HgPbP14 (Pnma), Si-on-P substitution, 4c site at fractional coordinates (0.09, 0.25, 0.39), growth optimized for forming this defect by r²SCAN with HSE06 band edges (remark: further charges may be stable) => ΔH_f (E_F = E_VBM + E_g/2) 1.05 eV
Cu2BiO4 (I41/a) by PBEsol+DMFT => highest long-lived on-site d-electron moment in the paramagnetic (PM) phase 0.321 μB, max. instantaneous d moment 0.865 μB, quasiparticle mass enhancement 1.969
Mg3MnN3 (P63/mmc) by r2SCAN => size of the Mn NMR quadrupolar coupling C_Q 23.6 MHz, maximum manganese nuclear quadrupole resonance (NQR) frequency 7.09 MHz, EFG V_zz (N) 0.89 ×10²¹ V/m², N quadrupolar asymmetry parameter η_Q 0.16, size of the N NMR quadrupolar coupling C_Q 0.441 MHz, maximum nitrogen nuclear quadrupole resonance (NQR) frequency 0.348 MHz
Y7Fe2Se2 (Imm2) by r2SCAN => V/N 25.3 Å³/atom